First-principles data

CdCl2-type cobalt chloride by rev-vdW-DF2 => unit cell volume (hexagonal axes, Z = 3) 179.4 Å³, volume per atom 19.94 Å³
Cu2MgSiS4 (space group I-42m, #121) by DFT-r2SCAN => unit cell volume 297.3 Å³, number of atoms in the cell 16
Sn2GeSi5C4 (space group Pm, #6) by DFT-PBE => unit cell volume 182.6 Å³, number of formula units Z 1
GaGeSbSe4 (space group I-4m2) by MACE-MPA-0 (machine-learned potential) => unit cell volume (Z = 2) 343.0 Å³
Cu2MgCl4 (space group Aem2, #39) by DFT-PBEsol => unit cell volume (28 atoms) 605.2 Å³
Ag2InGa2 (space group P63/mmc) by DFT-r2SCAN => unit cell volume (10 atoms) 204.9 Å³
Cu2InAlO4 (space group C2/m, #12) by DFT (LDA) => unit cell volume 183.6 Å³, number of formula units Z 2
MnCoGe2O6 (space group C2/c, #15) by PBE+U => unit cell volume 475.2 Å³, number of formula units Z 4, volume per atom 11.88 Å³
CoNi4Si5 (space group Cmmm) by MACE-MPA-0 (machine-learned potential) => unit cell volume 219.7 Å³, number of atoms in the cell 20
BaSWO6 (space group P3, #143) by DFT-HSE06 => unit cell volume (Z = 1) 143.7 Å³
YW2B6 (space group P6/mmm, #191) by DFT-r2SCAN => unit cell volume 86.23 Å³, number of atoms in the cell 9
Sc5HfN4 (space group C2/m, #12) by DFT-r2SCAN => unit cell volume 280.5 Å³, number of formula units Z 2, volume per atom 14.03 Å³
monoclinic Ba2BiTaO6 by r²SCANh => unit cell volume 313.4 Å³, number of atoms in the cell 20
ZrAgGa (space group I4mm) by DFT-PBEsol => unit cell volume 105.7 Å³, number of atoms in the cell 6, volume per atom 17.61 Å³
Na4BiInO6 (space group C2, #5) by DFT-r2SCAN => unit cell volume (Z = 2) 303.1 Å³
Ca3NAs (space group P63/mmc, #194) by r²SCAN50 => unit cell volume (10 atoms) 220.0 Å³
Ta5Fe (space group Cmmm, #65) by DFT-HSE06 => unit cell volume (12 atoms) 200.5 Å³, volume per atom 16.71 Å³
V3O8 (space group Cmmm) by DFT-r2SCAN => unit cell volume (22 atoms) 260.0 Å³
SrMg2SnGe (space group I4mm, #107) by DFT-r2SCAN => unit cell volume (10 atoms) 257.2 Å³, volume per atom 25.72 Å³
CaCuSF (space group P4/nmm, #129) by DFT-r2SCAN => unit cell volume 119.7 Å³, number of atoms in the cell 8
Zr5RuSb3 (space group P63/mcm) by DFT-r2SCAN => unit cell volume 383.8 Å³, number of formula units Z 2
Cd2SeS (space group Pmc21) by DFT-r2SCAN => unit cell volume 217.2 Å³, number of atoms in the cell 8, volume per atom 27.15 Å³
GeTe (space group P213) by r²SCAN+rVV10 => unit cell volume 218.7 Å³, number of atoms in the cell 8
TaWMoC2 (space group R3m, #160) by DFT-r2SCAN => unit cell volume (hexagonal axes, 15 atoms) 180.1 Å³